Computed values

| Compound | Space group | Case | Theory | Remark | Result |
|---|---|---|---|---|---|
| Cu<sub>2</sub>SiSe<sub>3</sub> | Cmc2<sub>1</sub> | holes | r²SCAN + SOC | The undoped crystal's own electrons and holes change the coefficient by 10 μV/K or more up to 10¹⁸ per cm³ at 900 K, and the second set's often at heavier doping and lower temperature too. Those values hang on the gap, and on giving electrons and holes the same relaxation time. r2SCAN usually makes a gap too narrow. HSE06 gives these bands a gap of 1.68 eV | Seebeck coefficient at 600 K (doping 1e+18 per cm³) 669 μV/K; Seebeck coefficient at 600 K (doping 1e+19 per cm³) 472 μV/K; Seebeck coefficient at 600 K (doping 1e+20 per cm³) 282 μV/K; Seebeck coefficient at 600 K (doping 1e+21 per cm³) 126 μV/K |
| CsTlFe2I8 | P-3 | - | HSE06 | - | theoretical band gap 1.96 eV |
| Y<sub>5</sub>Si<sub>3</sub> | I4/mcm | - | r²SCAN | - | hydrostatic bulk modulus 66.7 GPa |
| Rb2Mg(CO3)2 | R-3m | - | r²SCAN | - | bulk modulus 55 GPa |
| D023 hafnium trialuminide(114) slab | I4/mmm | - | r²SCAN | - | work function 4.33 eV |
| ScAg<sub>8</sub>Zn<sub>2</sub> | C2/m | - | r²SCAN | - | colour CIELAB (L*) 88; colour CIELAB (a*) 0.00; colour CIELAB (b*) 1; colour CIELAB (C*) 1 |
| Ag<sub>2</sub>CdSiSe<sub>2</sub>S<sub>2</sub> | Fmm2 | - | r²SCAN | - | mean electron mass 0.18 electron masses |
| calcium diantimonide | Pnma | - | r²SCAN+rVV10 | - | energy of formation -0.73 eV per atom |